Computed values

Task: estimate the GGA-PBEsol result for MgPd5Cd2 [I4/mmm].
Answer: cell volume (Z = 2) 251.4 Å³ and volume per atom 15.71 Å³